DFT results

Nb3PdAg in I4mm by DFT (r2SCAN) → volume of the conventional unit cell (Z = 2) 172.1 Å³
CsNa2LaI6 in R3 by DFT (r2SCAN) → volume of the conventional unit cell (hexagonal axes, Z = 3) 1372 Å³